Calculated properties

Compound	Space group	System	Method	Result	experimental value
SrLaPdPt	Amm2	-	DFT (r2SCAN)	Sr-4d N(EF) per eV per Sr atom 0.49; La-5d N(EF) per eV per La atom 0.85; La-4f N(EF) per eV per La atom 0.081; Pd-4d N(EF) per eV per Pd atom 0.085; Pt-5d N(EF) per eV per Pt atom 0.12	-
AsScTe (210)	Pnma	-	r²SCAN+rVV10	E_surf 0.86 J/m²	-
CoRhSi2Y	I-4m2	-	DFT (r2SCAN)	modulus of elasticity in shear 99.2 GPa; elastic modulus 247 GPa; Poisson's ratio σ 0.24; mass density 6.62 g/cm³; bulk modulus under hydrostatic loading 160 GPa; universal anisotropy 0.19	-
AuBa2P	R-3m	-	DFT (r2SCAN)	atomic volume 36.7 Å^3/atom	-
chalcopyrite silver indium telluride	-	-	DFT-PBE	a 6.567 angstrom; length of lattice vector c 12.993 angstrom	a = 6.406 Å (chalcopyrite)
CaGa6Mg	Pmm2	-	DFT (r2SCAN)	modulus of elasticity in shear 15.2 GPa; elastic modulus 41.7 GPa; Poisson's ratio σ 0.37; mass density 5.08 g/cm³; bulk modulus under hydrostatic loading 53.8 GPa; universal anisotropy 2.9	-
AlFe5GeSi3	R3m	double counting: fixed, bands: r2scan, kelvin: 600	r²SCAN+DMFT at 600 K with a fixed double counting, paramagnetic	gap in the paramagnetic DMFT spectral function 0.0 eV; correlation-induced mass enhancement calculated with DMFT 1.21; linear specific-heat coefficient γ (DMFT, per f.u.) 4.7 mJ/(mol K²); largest long-lived local moment along one axis in paramagnetic DMFT 0.05 μB; highest DMFT-calculated instantaneous local moment along the quantization axis 1.56 μB	-
CdAs2 (cadmium diarsenide)	I4_122	uniaxial [001] strain of -0.8%	DFT-PBEsol	ΔE vs. the undeformed cell 0.300 meV/atom; σ_uniaxial (tensile > 0) -0.488 GPa	-